DFT results

CdNiPt4 in P4/mmm, #123 / PBEsol / unit-cell volume (6 atoms): 88.73 Å³
Au3Nb2 in I4/mmm, #139 / PBEsol / unit-cell volume (Z = 2): 169.4 Å³ / volume per atom: 16.94 Å³
cesium pertechnetate in Pbcn, #60 / r²SCAN+rVV10 / conventional cell volume (24 atoms): 489.1 Å³ / volume per atom: 20.38 Å³
α-cristobalite silica in P41212, #92 / r²SCAN+D3(BJ) / unit-cell volume (12 atoms): 163.4 Å³
K4TeSe in P4/mmm, #123 / HSE06 / conventional cell volume: 251.3 Å³ / number of formula units Z: 1 / volume per atom: 41.88 Å³
Ag2InGe in P4/mmm / PBEsol / conventional cell volume (Z = 1): 74.42 Å³ / volume per atom: 18.60 Å³
CdZnLa in P63/mmc, #194 / HISS / unit cell volume (Z = 2): 152.8 Å³
TiTaN2 in R-3m / r²SCAN / unit cell volume (hexagonal axes): 120.8 Å³ / number of atoms in the cell: 12
nickel hydride in Fm-3m, #225 / AM05 / cell volume V: 49.22 Å³ / number of atoms in the cell: 8 / volume per atom: 6.152 Å³
NbSrAsO6 in P312, #149 / PBE / conventional cell volume: 125.8 Å³ / number of atoms in the cell: 9 / volume per atom: 13.98 Å³
Sn2AgLi3O6 in P21, #4 / HSE06 / unit cell volume: 327.6 Å³ / number of atoms in the cell: 24
SnPb3Se4 in Cmmm, #65 / r²SCAN / volume of the unit cell: 463.5 Å³ / number of formula units Z: 2